r2SCAN run on tetragonal PdPtSr4 (#123) finished: ρλ along the worst axis = 93.6 ×10⁻¹⁶ Ω m²
r2SCAN run on rhombohedral Mn3NiTa2 (#166) finished: ρλ along the worst axis = 20.2 ×10⁻¹⁶ Ω m²